When CdSnVF6 in P-31c is calculated with r2SCAN+U, the first-neighbor distance r(V–F) is 2.09 Å, the first-neighbor distance r(Cd–F) is 2.24 Å and the first-neighbor distance r(Sn–F) is 2.41 Å.
When HfCl2 in P21/m is calculated with HSE06 hybrid DFT, the theoretical E_g^dir is 1.32 eV, the bandgap calculated with spin–orbit coupling (SOC) is 1.32 eV and the theoretical min. direct gap (incl. SOC) is 1.32 eV.